DFT results

## PbCrO(BO3) [Pnma]
r2SCAN+U results
net moment: 0.00 μB/formula unit

## CrSe2 [Pa-3]
r2SCAN results
remark: another spin order may be lower
net moment: 2.15 μB/formula unit